Computed values

- Ag3Na2F4Br (Cm, No. 8): r2SCAN (remark: doubtful: the cell and its end members may not have kept one structure) energy of mixing from Ag5F4Br and Na5F4Br in the I4/m structure 4.652 meV/atom